Computed values

1. hexagonal HoPdZn (P-62m): r2SCAN elastic stiffness constant C11 137 GPa, elastic stiffness constant C12 79.6 GPa, elastic stiffness constant C13 87.7 GPa, elastic stiffness constant C33 116 GPa, elastic stiffness constant C44 32.0 GPa